DFT results

At the r²SCAN+rVV10 with HSE06 band edges level, hexagonal MoTe$_2$ (0001) with an Al (111) overlayer (remark: this method failed a lab check: a barrier's change between two metals on one substrate) shows an electron barrier of 0.373 eV and a hole barrier of 0.835 eV.

According to r²SCAN+rVV10 with HSE06 band edges, SrO (100) with a ZrS (001) overlayer, coincidence cell 2 (remark: this method failed a lab check: a barrier's change between two metals on one substrate) has an electron barrier of 2.75 eV and a hole barrier of 2.02 eV.

According to r²SCAN with HSE06 band edges, a RuO$_2$/GaN (000$\bar{1}$) stack (remark: this method failed its lab check) has an electron barrier of 1.79 eV and a hole barrier of 1.36 eV.

According to r²SCAN with HSE06 band edges, Be on ZnTe(001) (remark: this method failed a lab check: a barrier's change between two contacts on one III–V crystal; this method failed a lab check: a barrier's change between two nitrides or other such compounds on Si or Ge) has an electron barrier of 1.33 eV and a hole barrier of 0.625 eV.

At the r²SCAN+rVV10 with HSE06 band edges level, LiRhO$_2$ (0001) with a Mo (110) overlayer (remark: this method failed a lab check: a barrier's change between two metals on one substrate) shows an electron barrier of 1.62 eV and a hole barrier of 1.76 eV.

According to r²SCAN+rVV10 with HSE06 band edges, BP (110) with a Ni$_3$N (0001) overlayer (remark: this method failed a lab check: a barrier's change between two metals on one substrate) has an electron barrier of 1.32 eV and a hole barrier of 0.634 eV.

At the r²SCAN+rVV10 with HSE06 band edges level, R-3m PdCoO2(01-12) on Imma BaPbO3(100) (remark: this method failed a lab check: a barrier's change between two metals on one substrate) shows an electron barrier of -0.79 eV and a hole barrier of 1.30 eV.

At the r²SCAN+rVV10 with HSE06 band edges level, HfS$_2$ (0001) with an YAg (110) overlayer (remark: this method failed a lab check: a barrier's change between two metals on one substrate) shows an electron barrier of 0.215 eV and a hole barrier of 1.63 eV.